Calculated properties

With DFT-r2SCAN, we obtain for Ca8PN4 (F-43m) (remark: metallic, and in good metals electrons carry most of the heat) a Pugh ratio (K/G) of 4.44, a speed of sound (longitudinal) of 5.43 km s⁻¹, a transverse acoustic velocity of 2.26 km s⁻¹, an average sound speed v_avg of 2.55 km s⁻¹, a Debye temperature TD of 269 K and a minimum lattice thermal conductivity of 0.69 W m-1 K-1. Calculations on Hf3 Nb1 O1 (Pm3̄m) with DFT-r2SCAN (remark: metallic, and in good metals electrons carry most of the heat) yield a Pugh ratio (K/G) of 2.02, a speed of sound (longitudinal) of 4.70 km s⁻¹, a transverse acoustic velocity of 2.57 km s⁻¹, an average sound speed v_avg of 2.87 km s⁻¹, a Debye temperature TD of 328 K and a minimum lattice thermal conductivity of 0.81 W m-1 K-1. With DFT-r2SCAN, we obtain for SrRu(BO3)2 (R-3) a Pugh ratio (K/G) of 2.65, a speed of sound (longitudinal) of 6.45 km s⁻¹, a transverse acoustic velocity of 3.23 km s⁻¹, an average sound speed v_avg of 3.62 km s⁻¹, a Debye temperature TD of 478 K and a minimum lattice thermal conductivity of 1.4 W m-1 K-1.